First-principles data

## CrMgO<sub>6</sub>Y<sub>2</sub> [#2]
r2SCAN+U results
mean-field transition temperature T<sub>MF</sub>: 9.3 K
Θ<sub>CW</sub>: 6.0 K
magnon bandwidth W: 4.2 meV
spin-wave velocity v<sub>sw</sub> (maximum): 0.76 km/s

## BaGeO<sub>9</sub>Si<sub>3</sub> [#188], V<sub>Ba</sub>
r2SCAN with HSE06 band edges results
remark: further charges may be stable
E(−/2−) - E<sub>VBM</sub>: 1.90 eV
E<sub>CBM</sub> - E(−/2−): 4.09 eV

## GaIrV, (10-10)-oriented film, about 12 Å thick (on the ordered crystal's own axes)
DFT (LDA) results
density of electronic states g(E) within roughly 0.2 eV on either side of the Fermi level: 0.862 states/eV per atom

## CaMg3O4 [Cmmm], holes
r2SCAN + spin-orbit coupling results
maximum S²σ/τ at 300 K: 13 ×10¹⁰ W/(m K² s)
maximum S²σ/τ at 600 K: 37 ×10¹⁰ W/(m K² s)
maximum S²σ/τ at 900 K: 56 ×10¹⁰ W/(m K² s)

## SrCuMg30O32 [P4/mmm]
r2SCAN+U results
net magnetization: 0.019 T

## C7H8AuBrN2 [P-1]
r2SCAN+rVV10 results
elastic tensor component C<sub>44</sub>: 7.6 GPa
elastic tensor component C<sub>55</sub>: 10.1 GPa
elastic tensor component C<sub>66</sub>: 3.9 GPa
elastic tensor component C<sub>14</sub>: 1.7 GPa
elastic tensor component C<sub>15</sub>: 0.2 GPa
elastic tensor component C<sub>16</sub>: 1.3 GPa

## Cu<sub>2</sub>Hf<sub>3</sub>Se<sub>8</sub>Tl<sub>2</sub> [#12]
DFT-HSE06 results
theoretical min. direct gap: 1.41 eV

## S<sub>8</sub>Ta<sub>2</sub>VW [#25]
rVV10 results
remark: without LO-TO splitting
highest-frequency Γ mode without LO–TO splitting: 386 cm-1